Simulation summary

crystal  space group  functional  net spin magnetisation including spin-orbit coupling [μB per formula unit]
Hf1 Ni10 Sr1  Pmmm, No. 47  r²SCAN  4.03
La4InBiO  Cmcm  r2SCAN+rVV10  1.49
Ge1 La4 O1 Sn1  Cmcm, No. 63  r²SCAN  1.27
Cu3 Ru6 Sb8  P-3m1, No. 164  r²SCAN  0.16
Co3 Se8 Ta2  Pbam, No. 55  r²SCAN  2.99
Th2Pt3CuAl4  P-4m2  r²SCAN  0.24
Y5PdSb2  Pnma  r2SCAN+rVV10  1.25
Y4PdTe  Pnma  r²SCAN  1.50
Au1 Rh2 Ti3  P4/mmm, No. 123  r²SCAN  1.76
Ni6 Se2 Sn1  I4mm, No. 107  r²SCAN  0.11
Ir2 O12 Sr6 Ti1  C2/m, No. 12  r²SCAN  1.20
Bi2 La6 Rh1  P-62m, No. 189  r2SCAN+rVV10  1.45